Calculated properties

compound & symmetry & method & result \\
\hline
Sr$_2$Cd$_3$I$_{10}$ & P$\bar{3}$m1, no. 164 & HSE06+D3 & theoretical band gap 3.31 eV \\
MnScTaO5 & Cmc21 & PBE & ρ$_{calc}$ 5.63 g/cm^3; E$_{hull}$ (compound itself excluded from the hull) 35 meV per atom; energy of cohesion 6.68 eV per atom \\